Calculated properties

Calculations on orthorhombic La$_{3}$PS$_{6}$ [Cmc2$_{1}$, no. 36] with r2SCAN+SOC yield a valence-band spin splitting of 0.00 meV and an energy separation of the spin-split conduction bands of 0.00 meV.